According to r2SCAN+rVV10, Sr2As2S5 (space group Pca2_1) has a unit-cell volume (72 atoms) of 1738 Å³.